r2SCAN+rVV10 predicts that monoclinic CuNiMnTe3 (P2_1/m) has a principal EFG component V_zz at the Cu site of -1.29 ×10²¹ V/m², an EFG asymmetry parameter η at the Cu site of 0.90, an absolute value of the nuclear quadrupole coupling constant of copper of 6.86 MHz, a highest zero-field quadrupole resonance frequency of the Cu nuclei of 3.86 MHz, a principal EFG component V_zz at the Ni site of -1.19 ×10²¹ V/m² and an EFG asymmetry parameter η at the Ni site of 0.67. r2SCAN predicts that tetragonal WRu3Si2 (P4/mmm) has a density of states at the Fermi level with spin-orbit coupling of 0.35 per eV per atom and an atomisation energy per atom including spin-orbit effects of 6.33 eV/atom. r2SCAN predicts that orthorhombic TaW3Cu2 (Cmmm) (uniaxial strain ∥ [010]: +3%) has a lattice parameter a of 3.214 angstrom, a b of 4.402 angstrom, a lattice parameter c of 12.83 angstrom, a volumetric mass density of 15.72 g/cm3, a nearest-neighbor distance averaged over all atoms of 2.644 angstrom and a smallest first-neighbour distance of copper of 2.616 angstrom. r2SCAN predicts that the (11-22) surface of Ti5Ga4 (P63/mcm) has a work function of 4.2 eV. Experimentally, MgTi2O5 (Cmcm) has a Young's modulus of 250 GPa (298 K). r2SCAN predicts that pseudobrookite-type MgTi2O5 has a rigidity modulus μ of the isotropic aggregate of 79.3 GPa, an isotropic Young's modulus of 207 GPa, a polycrystalline Poisson's ratio ν of 0.306, an elastic stiffness c11 of 331 GPa, an elastic stiffness c12 of 158 GPa and an elastic stiffness c13 of 112 GPa. r2SCAN+U gives α-MnO2 a hole effective mass in the ab plane of 2.7 m_e and a m_h* (∥ c) of 4.6 m_e. HSE06 gives monoclinic C10H11N3O2S (Cc) a calculated min. direct gap of 4.23 eV and a calculated band-gap energy (incl. SOC) of 4.22 eV. r2SCAN predicts that monoclinic SrCrThN4 (P2_1/m) has a number of 2p electrons per nitrogen atom in filled states of 4.0 and a band center ε_2p − E_VBM of occupied N states of -2.08 eV. r2SCAN+rVV10 gives InAlS3 (Cmc21) (at 600 K) a third- to second-order force ratio F_3/F_2 in percent at classical thermal displacements of 25, a four-phonon share of heat-carrying phonon scattering in per cent of 11 and a percent of lattice heat conduction due to interband phonon tunneling of 6. HSE06 gives tetragonal ordered CdS0.5Se0.5 (P-4m2) (remark: doubtful: it includes the strain energy of another functional's geometry) an enthalpy of formation of -0.7 eV/atom. r2SCAN predicts that orthorhombic CaAuAl (Pnma) (remark: metallic, and in good metals electrons carry most of the heat) has an electron thermal conductivity k_e at 300 K (WF law) of 38 W/m-K, a Pugh's ductility index (B/G) of 2.32, a longitudinal wave speed c_L of 4.13 km/s, a transverse sound velocity of 2.16 km/s, an average acoustic velocity of 2.41 km/s, a Debye temperature θ_D of 259 K and a minimum phonon thermal conductivity of 0.61 W/m-K. r2SCAN predicts that the tetragonal RbAg2AsS4 (001) surface (I-42m) has a surface energy σ of 0.2 J m-2. r2SCAN predicts that L-Mg2NF (T = 300 K) has a median mean free path (MFP) of heat-conducting phonons of 59 nm, a median group velocity v_g of the heat carriers of 5.2 km/s and a median lifetime of heat-carrying phonons of 10 ps. r2SCAN predicts that Sc2TiO5 (Cmc21) has a calculated min. direct gap of 3.75 eV. r2SCAN with HSE06 band edges gives a Br_{Te} center in arsenopyrite-type RuSbTe (in the growth limit that most favours this defect) a formation energy with the Fermi level at midgap of 1.31 eV. r2SCAN-L gives trigonal YLu (P-3m1) (2/2 SL) a calculated E_g of 0.0 eV.